formula & symmetry & functional & result \\
\hline
RuLaNa₂O₆ & No. 225 & BEEF-vdW & unit cell volume 615.1 Å³; number of formula units Z 4 \\
VIr4Ni3 & I4/mmm & DFT (PBEsol) & volume of the conventional unit cell (16 atoms) 200.8 Å³ \\
4H-Ag & - & MEAM (force field) & unit-cell volume 67.59 Å³; number of atoms in the cell 4; volume per atom 16.90 Å³ \\
AlAuS₂ & No. 15 & r2SCAN meta-GGA & unit cell volume 303.3 Å³; number of atoms in the cell 16 \\
AlInS₂ & No. 2 & DFT (PBEsol) & unit cell volume 185.1 Å³; number of formula units Z 2; volume per atom 23.13 Å³ \\
SnHf₃ & No. 225 & r2SCAN meta-GGA & cell volume 341.3 Å³; number of formula units Z 4 \\
SiO₂ & No. 12 & SOGGA & unit cell volume (18 atoms) 147.7 Å³ \\
TaNbS5 & I4mm & DFT (PBE) & unit-cell volume 482.6 Å³; number of formula units Z 2; volume per atom 34.47 Å³ \\
NiMo₃ & No. 221 & DFT (PBE) & unit cell volume (Z = 1) 58.41 Å³; volume per atom 14.60 Å³ \\
CaSrAu4 & C2/m & HSE06 hybrid DFT & cell volume V 294.0 Å³; number of atoms in the cell 12 \\
Sb₂GeS & No. 122 & PET-MAD-S 1.6 (machine-learned potential) & cell volume V (Z = 4) 482.0 Å³ \\
Hf₂SrN₃ & No. 164 & r2SCAN meta-GGA & cell volume 79.62 Å³; number of formula units Z 1 \\